Computed values

We ran r2SCAN+D3(BJ) on triclinic C₂H₇N₃O₂ [P1̄] (2 GPa) and found that its electron effective mass m* is 2.90 m₀.

When tetragonal BaGa₂Te₄ [I422] is calculated with r2SCAN+rVV10, the electron effective mass m* is 0.25 m₀.

When triclinic Sr₂Sc₂(B₂O₅)(BO₃)₂ [P1̄] is calculated with r²SCAN, the density-of-states mass of conduction electrons is 11 m₀, the electron effective density of states (Nc) at 300 K is 9.1e+20 per cm³, the splitting between the lowest and second-lowest conduction bands is 0.07 eV, the hole effective mass m_h* is 4.6 m₀, the hole density-of-states effective mass is 4.9 m₀ and the effective density of states for holes at T = 300 K is 2.7e+20 per cm³.

We ran r²SCAN on tetragonal DyBi₂O₄Br [P4/mmm] (calculated at 300 K) and found that its median speed of heat-carrying phonons along the highest-κ direction is 1.9 km s⁻¹ and its τ_median of heat carriers along the axis of largest κ is 18 ps.

We ran r²SCAN on monoclinic Ca₄Cu₂Ga₃ [C2/m] and found that its volume-specific absorption cross-section σ_abs/V of a small sphere in H₂O (400–700 nm) is 30 μm²/μm³ and its volume-specific absorption cross-section σ_abs/V of a small sphere in H₂O (700–1350 nm) is 5.2 μm²/μm³.

We ran r²SCAN on full-Heusler Fe₂TaAl and found that its max. polar LO freq. is 392 cm⁻¹.

We ran r²SCAN on BaNd2ZnS5 [I4/mcm] and found that its shortest Zn–S distance is 2.29 Å, its shortest Nd–S distance is 2.80 Å and its shortest Ba–S distance is 3.40 Å.

We ran r²SCAN on SrBi2Al2O7 [R32] (at 300 K) and found that its C_V/V is 1.88 MJ/(m³ K).